{"compound": "Ga2AlS4", "space_group": "#166", "method": "r2SCAN+rVV10", "unit cell volume (hexagonal axes, 42 atoms) [Å³]": 856.8}
{"compound": "Ba2LaMoO6", "space_group": "C2/m", "method": "r2SCAN+U", "volume of the conventional unit cell (Z = 2) [Å³]": 319.2}
{"compound": "Sn7SiO16", "space_group": "#5", "method": "r2SCANh", "cell volume V [Å³]": 535.7, "number of atoms in the cell": 48, "volume per atom [Å³]": 11.16}
{"compound": "CsK3Cl4", "space_group": "#65", "method": "rev-vdW-DF2", "volume of the conventional unit cell [Å³]": 543.0, "number of formula units Z": 2}
{"compound": "In4AlP4Sb", "space_group": "R3m", "method": "rev-vdW-DF2", "conventional cell volume (hexagonal axes) [Å³]": 811.4, "number of formula units Z": 3}
{"compound": "In2BiTe", "space_group": "#123", "method": "r2SCAN+rVV10", "volume of the unit cell [Å³]": 119.2, "number of formula units Z": 1}
{"compound": "Sc3PS2", "space_group": "#71", "method": "PBEsol", "unit-cell volume [Å³]": 209.1, "number of atoms in the cell": 12}
{"compound": "eta-TiNi3", "space_group": "#194", "method": "optB88-vdW", "cell volume V (16 atoms) [Å³]": 186.7}
{"compound": "YMg11Pd", "space_group": "#12", "method": "r2SCAN", "volume of the unit cell [Å³]": 576.4, "number of atoms in the cell": 26}
{"compound": "TiNb2Ga4", "space_group": "#139", "method": "r2SCAN", "conventional cell volume (Z = 2) [Å³]": 232.9}
{"compound": "Sr8Te3SeH8", "space_group": "#12", "method": "PET-OMat-S (machine-learned potential)", "unit cell volume (40 atoms) [Å³]": 890.8, "volume per atom [Å³]": 22.27}
{"compound": "Zr4VWN6", "space_group": "#12", "method": "HSE06", "remark": "not the ground state", "unit-cell volume [Å³]": 269.3, "number of formula units Z": 2}
{"compound": "NiAgCu2", "space_group": "#156", "method": "PBEsol", "volume of the conventional unit cell [Å³]": 50.15, "number of atoms in the cell": 4}
{"compound": "Sn3SiGe", "space_group": "#44", "method": "GFN1-xTB (tight binding)", "unit cell volume [Å³]": 564.8, "number of formula units Z": 4, "volume per atom [Å³]": 28.24}
{"compound": "CaZrCoSi", "space_group": "P4/nmm", "method": "r2SCAN", "unit cell volume [Å³]": 176.6, "number of atoms in the cell": 8}
{"compound": "TiCuAs2", "space_group": "#129", "method": "PBE", "unit cell volume (Z = 2) [Å³]": 126.6, "volume per atom [Å³]": 15.82}
{"compound": "Hf2TaTiN4", "space_group": "#65", "method": "PET-OMat-S (machine-learned potential)", "unit cell volume (Z = 2) [Å³]": 175.6}
{"compound": "SrAcTi2O6", "space_group": "#225", "method": "r2SCAN+U", "unit-cell volume (Z = 4) [Å³]": 496.8}
{"compound": "Pb3Si11", "space_group": "I-4m2", "method": "r2SCAN", "unit cell volume [Å³]": 663.8, "number of formula units Z": 2, "volume per atom [Å³]": 23.71}
{"compound": "CuNbWO6", "space_group": "R3", "method": "SevenNet-0 (machine-learned potential)", "cell volume V (hexagonal axes, 27 atoms) [Å³]": 334.0}
{"compound": "LiY4AgO8", "space_group": "#65", "method": "r2SCAN", "unit cell volume (Z = 2) [Å³]": 350.3}
{"compound": "NaBiS2", "space_group": "#141", "method": "MACE-MPA-0 (machine-learned potential)", "volume of the conventional unit cell (Z = 4) [Å³]": 384.2}
{"compound": "O1-NiO2", "method": "r2SCAN+rVV10", "unit cell volume (3 atoms) [Å³]": 28.76}
{"compound": "PbPt7(SO4)8", "space_group": "P-1", "method": "HSE06", "unit-cell volume [Å³]": 747.4, "number of formula units Z": 1}